Calculated properties

Crystal & Symmetry & Theory & Remark & Result \\
\hline
SiSeH2 & Cm & SCAN+rVV10 & doubtful: it relaxed to a cell whose proportions differ from the given one's by over 8% & volume of the unit cell (8 atoms) 161.4 Å³; volume per atom 20.17 Å³ \\
ScGaN$_{2}$ & Pmc2$_{1}$, #26 & HSE06 & - & unit cell volume (8 atoms) 102.1 Å³ \\
SrSn2O5 & Cmcm & HSE06 & - & unit cell volume (Z = 4) 447.0 Å³ \\
CuGe$_{3}$ & P$\bar{3}$m1, #164 & r²SCAN & - & unit-cell volume 959.0 Å³; number of atoms in the cell 48; volume per atom 19.98 Å³ \\
NbMo$_{2}$TaS$_{8}$ & P$\bar{6}$m2, #187 & PBE+D3(BJ) & - & unit cell volume 215.8 Å³; number of atoms in the cell 12 \\
Sr$_{4}$Ca$_{4}$Mn$_{7}$FeO$_{24}$ & Cm, #8 & r2SCAN+U & - & conventional cell volume 859.2 Å³; number of formula units Z 2 \\
Ga$_{6}$NP$_{4}$As & P3m1, #156 & rev-vdW-DF2 & - & unit cell volume (Z = 1) 233.7 Å³; volume per atom 19.48 Å³ \\
Li$_{3}$Lu$_{2}$ScTe$_{6}$ & P$\bar{3}$1m, #162 & MACE-MPA-0 (machine-learned potential) & - & cell volume 325.0 Å³; number of formula units Z 1 \\
SnGeCSiO$_{8}$ & Imm2, #44 & MACE-MPA-0 (machine-learned potential) & - & unit-cell volume (Z = 2) 307.6 Å³ \\
AlN & F$\bar{4}$3m, #216 & LDA & - & conventional cell volume (Z = 4) 82.37 Å³ \\
GaAl$_{2}$N$_{3}$ & Cmc2$_{1}$, #36 & PET-OMAD-S (machine-learned potential) & - & volume of the unit cell (24 atoms) 258.5 Å³ \\
NaClO$_{2}$ & C2/c, #15 & r²SCAN & - & volume of the unit cell 235.5 Å³; number of formula units Z 4; volume per atom 14.72 Å³ \\
Ho$_{2}$Re$_{4}$Ni$_{5}$ & Ibam, #72 & PBE & - & unit cell volume (44 atoms) 664.4 Å³; volume per atom 15.10 Å³ \\
K$_{2}$HfWO$_{6}$ & Fm$\bar{3}$m, #225 & r²SCAN & - & unit cell volume 516.2 Å³; number of atoms in the cell 40 \\
Zr$_{2}$MoAu & P4/mmm, #123 & PBEsol & - & volume of the unit cell (4 atoms) 74.59 Å³; volume per atom 18.65 Å³ \\
CaRu2AsP & I4mm & r²SCAN & - & volume of the unit cell (Z = 2) 171.3 Å³ \\